DFT results

* C14H13NO2 [P-1]: r2SCAN+rVV10 average electron effective mass 4.10 mₑ
* CaGaAlS$_4$ [Cmcm]: DFT (r2SCAN) average electron effective mass 0.51 mₑ
* Mg2CdHgZnS5 [Cm]: BLYP+D3(BJ) average electron effective mass 0.19 mₑ
* C11H17NSe3 [P1]: HSE06+D3 (remark: doubtful: the cell isn't fully relaxed) average electron effective mass 3.72 mₑ